Computed values

compound  space group  method  result
rhombohedral Y2PtSe  #160  r²SCAN+rVV10  unit cell volume (hexagonal axes, Z = 3) 295.8 Å³
rhombohedral Nb2GaC  #160  PBEsol  unit cell volume (hexagonal axes) 169.6 Å³; number of formula units Z 3
C8H18N2S  P-1  r²SCAN+rVV10  unit cell volume (58 atoms) 492.4 Å³; volume per atom 8.490 Å³
rhombohedral RuIr  #166  PBEsol  unit cell volume (hexagonal axes, 6 atoms) 82.09 Å³